First-principles data

compound & space group & functional & result \\
\hline
rock-salt SrO & Fm$\bar{3}$m & PBE+D4 & conventional cell volume 140.5 Å³; number of formula units Z 4 \\
Hf$_{4}$TaN$_{4}$ & I4/m & r²SCAN & unit cell volume (Z = 2) 224.6 Å³ \\
MnNb$_{3}$O$_{6}$ & P6$_{3}$22 & r²SCAN & unit cell volume 243.6 Å³; number of atoms in the cell 20 \\
rock-salt NaCl & Fm-3m & GGA-PBE & cell volume V (8 atoms) 185.6 Å³ \\
Cu$_{2}$HgPbS$_{3}$Se & Cm & r²SCAN & unit-cell volume (Z = 2) 368.1 Å³; volume per atom 23.01 Å³ \\
L21 Co$_{2}$NbAl & - & r²SCAN & conventional cell volume 208.8 Å³; number of atoms in the cell 16 \\
Eu$_{2}$Zn$_{7}$Al & P$\bar{4}$m2 & GGA-PBEsol & unit cell volume 185.3 Å³; number of formula units Z 1 \\
GeSiO$_{4}$ & Cmmm & DFT-LDA & conventional cell volume 101.8 Å³; number of formula units Z 2 \\
CaNi4O8 & R-3m & r2SCAN+U+rVV10 & cell volume (hexagonal axes, 39 atoms) 459.4 Å³; volume per atom 11.78 Å³ \\
BaSrCaWO$_{6}$ & F$\bar{4}$3m & HSE & conventional cell volume (Z = 4) 580.5 Å³; volume per atom 14.51 Å³ \\
YRu4Si6 & I-42m & GGA-PBEsol & cell volume (Z = 2) 348.9 Å³ \\
BaCaBiH & P4/nmm & r2SCAN+rVV10 & cell volume V 239.5 Å³; number of formula units Z 2; volume per atom 29.94 Å³ \\
Y4Sb2S3 & P-3m1 & r2SCAN+D3(BJ) & volume of the unit cell 245.1 Å³; number of formula units Z 1 \\
Fe$_{3}$OF$_{5}$ & Cmmm & r2SCAN+U & unit-cell volume (36 atoms) 424.8 Å³; volume per atom 11.80 Å³ \\
Sr4Au4BiSb3 & P-43m & r²SCAN & volume of the unit cell 349.5 Å³; number of formula units Z 1 \\
Ga$_{2}$Te$_{3}$ & Cc & HSE06+D3 & unit-cell volume (20 atoms) 592.4 Å³ \\
CsCl-type CsAu & - & B3LYP & volume of the conventional unit cell (Z = 1) 92.48 Å³ \\
Sr$_{2}$GeS$_{4}$ & P2$_{1}$/m & r²SCAN & conventional cell volume 355.2 Å³; number of atoms in the cell 14 \\
BTe & Fmm2 & r2SCAN+D3(BJ) & cell volume V (16 atoms) 337.3 Å³ \\
Tl2ZnSe2S2 & C2 & optB86b-vdW & cell volume V (14 atoms) 368.5 Å³ \\
RhHf & Pm-3m & r²SCAN & cell volume (2 atoms) 34.44 Å³ \\
BVC$_{2}$ & R3m & GGA-PBE & unit-cell volume (hexagonal axes) 107.9 Å³; number of formula units Z 3 \\
LaGeS & P4/nmm & r2SCAN+SOC & unit cell volume (Z = 2) 146.0 Å³ \\
CoNi$_{3}$ & R$\bar{3}$m & r²SCAN & volume of the conventional unit cell (hexagonal axes) 126.8 Å³; number of atoms in the cell 12; volume per atom 10.56 Å³ \\
Nd$_{2}$BiTe$_{4}$ & Imma & r2SCAN+rVV10 & volume of the unit cell 1018 Å³; number of atoms in the cell 28 \\
ScZrW$_{4}$ & F$\bar{4}$3m & PET-OMAD-S (machine-learned potential) & cell volume V (24 atoms) 434.0 Å³ \\
Hf5Rh4Cu & P4/mmm & GGA-PBEsol & volume of the unit cell 167.9 Å³; number of atoms in the cell 10 \\
SeO2 & Pmc21 & PET-OMAD-S+D3(BJ) (machine-learned potential) & cell volume 162.0 Å³; number of formula units Z 4; volume per atom 13.50 Å³ \\
K4IClBr2 & I-4 & WC & conventional cell volume 793.8 Å³; number of formula units Z 2; volume per atom 49.61 Å³ \\
Fe$_{2}$Cr$_{3}$O$_{12}$ & R$\bar{3}$ & r2SCAN+U & conventional cell volume (hexagonal axes) 1536 Å³; number of atoms in the cell 102; volume per atom 15.06 Å³ \\
ilmenite NaBiO$_{3}$ & R$\bar{3}$ & r²SCAN & cell volume (hexagonal axes, 30 atoms) 428.7 Å³ \\
K$_{2}$TlCl$_{3}$ & Immm & r2SCAN+D3(BJ)-ATM & unit cell volume 375.4 Å³; number of formula units Z 2; volume per atom 31.28 Å³ \\